Calculated properties

r2SCAN gives Cu6TaO8 [I422] an energy above the convex hull of 124 meV/atom, an E_coh per atom of 4.77 eV per atom, a density of states at the Fermi level of 0.31 per eV per atom, a band-structure Sommerfeld coefficient γ_band of 10.9 mJ/(mol K²), a density ρ of 6.02 g/cm^3 and a formation energy per atom including spin-orbit coupling of -1.162 eV per atom.
r2SCAN gives TaNb2Ir [Ama2, #40] an energy above the convex hull of 0.0 meV/atom, an E_coh per atom of 7.49 eV per atom, a density of states at the Fermi level of 0.44 per eV per atom, a band-structure Sommerfeld coefficient γ_band of 4.16 mJ/(mol K²), a density ρ of 13.61 g/cm^3 and a formation energy per atom including spin-orbit coupling of -0.524 eV per atom.
r2SCAN gives La4AgN [Pmmn, #59] an energy above the convex hull of 78 meV/atom, an E_coh per atom of 4.45 eV per atom, a density of states at the Fermi level of 0.98 per eV per atom, a band-structure Sommerfeld coefficient γ_band of 13.92 mJ/(mol K²) and a density ρ of 6.00 g/cm^3.
r2SCAN+rVV10 gives a-Al0.75Si0.25O1.625 (remark: a learned potential made the glass) a S_vib at T = 300 K of 1.58 k_B per atom and an E_ZPE of 94.9 meV/atom.
r2SCAN gives Na2Au [I4/mcm, #140] an energy above the convex hull of 0.0 meV/atom, an E_coh per atom of 2.14 eV per atom, a density of states at the Fermi level of 0.29 per eV per atom, a band-structure Sommerfeld coefficient γ_band of 2.04 mJ/(mol K²), a density ρ of 5.40 g/cm^3 and a formation energy per atom including spin-orbit coupling of -0.279 eV per atom.
r2SCAN predicts that Ni7GeP2 [I4/mmm, #139] has an energy above the convex hull of 2 meV/atom, an E_coh per atom of 4.75 eV per atom, a density of states at the Fermi level of 0.54 per eV per atom, a band-structure Sommerfeld coefficient γ_band of 12.6 mJ/(mol K²) and a density ρ of 7.94 g/cm^3.
r2SCAN predicts that Zn2(AsO4)(OH) [Pnnm, #58] has an entropy of lattice vibrations at 50 K of 14.4 J/(mol K), an entropy of lattice vibrations at 100 K of 47.7 J/(mol K), an entropy of lattice vibrations at 200 K of 115.2 J/(mol K), an entropy of lattice vibrations at 298 K of 171.9 J/(mol K), an entropy of lattice vibrations at 600 K of 297.9 J/(mol K) and an entropy of lattice vibrations at 1000 K of 401.4 J/(mol K).
r2SCAN gives Ca2PdCu3Sb4 [P-4m2, #115] an energy above the convex hull of 82 meV/atom, an E_coh per atom of 3.51 eV per atom, a density of states at the Fermi level of 0.35 per eV per atom, a band-structure Sommerfeld coefficient γ_band of 8.1 mJ/(mol K²), a density ρ of 6.58 g/cm^3 and a formation energy per atom including spin-orbit coupling of -0.493 eV per atom.
r2SCAN, harmonic, at constant volume predicts that Al2SiTe [I-42d, #122] has a harmonic heat capacity at 298 K by r2SCAN of 88.0 J/(mol K).
r2SCAN gives Y4PdTe [Pnma] an energy above the convex hull of 35 meV/atom, an E_coh per atom of 4.63 eV per atom, a density of states at the Fermi level of 0.60 per eV per atom, a band-structure Sommerfeld coefficient γ_band of 8.46 mJ/(mol K²), a density ρ of 6.01 g/cm^3 and a formation energy per atom including spin-orbit coupling of -0.821 eV per atom.
PBEsol+DMFT predicts that Sc2FeCo [P4/mmm, #123] has an electronic specific heat coefficient Cel/T of 21.668 mJ/(mol K²).
PET-OMAD-S (machine-learned potential) predicts that Pb4SeS3 [Pm-3m] has a direction-averaged CLTE at 300 K of 26.20 ppm/°C, a Grüneisen parameter at 300 K of 2.721, an isobaric heat capacity at 300 K of 207.28 J/(mol K) and a standard entropy at 298.15 K of 385.36 J/(mol K).
r2SCAN+rVV10 predicts that a-SiSrOxNy (Si:Sr = 91:9, O:N = 40:60) (remark: a learned potential made the glass) has a S_vib at T = 300 K of 1.49 k_B per atom and an E_ZPE of 105 meV/atom.
r2SCAN gives Pd4Au5In [P-1, #2] an energy above the convex hull of 15 meV/atom, an E_coh per atom of 3.83 eV per atom, a density of states at the Fermi level of 0.26 per eV per atom, a band-structure Sommerfeld coefficient γ_band of 6.2 mJ/(mol K²), a density ρ of 15.22 g/cm^3 and a formation energy per atom including spin-orbit coupling of -0.247 eV per atom.
r2SCAN predicts that LaMg11Ni [C2/m, #12] has an energy above the convex hull of 33 meV/atom, an E_coh per atom of 2.17 eV per atom, a density of states at the Fermi level of 0.51 per eV per atom, a band-structure Sommerfeld coefficient γ_band of 15.5 mJ/(mol K²) and a density ρ of 2.64 g/cm^3.
PET-OMAD-S (machine-learned potential) predicts that MgSiAsP [I212121, #24] has a direction-averaged CLTE at 300 K of 0.950 ppm/°C, a Grüneisen parameter at 300 K of 0.114, an isobaric heat capacity at 300 K of 86.48 J/(mol K) and a standard entropy at 298.15 K of 106.28 J/(mol K).